Simulation summary

Task: estimate the r²SCAN result for Hg3S2Se [Cmc21].
Answer: density 7.585 g/cm³, mean distance to the nearest neighbour 2.584 Å, lattice constant a 12.76 Å, lattice constant b 7.360 Å, lattice constant c 6.946 Å and mean distance from the Hg site to its 4 nearest neighbours 2.605 Å